Calculated properties

F-43m AlAs(111)A on F-43m InP(111)B, fit 3; r2SCAN+rVV10 with dielectric-dependent hybrid r2SCAN band edges (remark: not checked against measurements); barrier height for holes going from AlAs to InP -0.26 eV; barrier height for electrons going from InP to AlAs 0.45 eV